First-principles data

MS0 gives rhombohedral Ba2SrMn2O8 (R-3m, #166) a heat of formation of -2.56 eV atom⁻¹. DFT (r2SCAN) predicts that Ba2Mg2PbGe (Imma) has a heat of formation of -0.63 eV atom⁻¹. SevenNet-0+D3(BJ) (machine-learned potential) gives orthorhombic Ga4PAsSb2 (Pmm2, #25) (+0.75% strain applied along the [010] axis) a strain-induced change in total energy of 0.234 meV atom⁻¹ and a σ (uniaxial, tension positive) of 0.399 GPa. DFT (r2SCAN) predicts that cubic TiCoBi (F-43m, #216) (at T = 300 K) has a frequency ω at which the normalized cumulative κL reaches 50% of 72 cm-1 and a frequency ω at which the normalized cumulative κL reaches 90% of 111 cm-1.